Computed values

- Ba2GeN2 [Cmce, #64]: r2SCAN electrons per atom (filled shells, N 2p) 4.4, band centre from the Fermi level (filled shells, N 2p) -2.32 eV
- Er2GeSi2 [Immm], (031) surface: r2SCAN surface energy 1.0 J/m²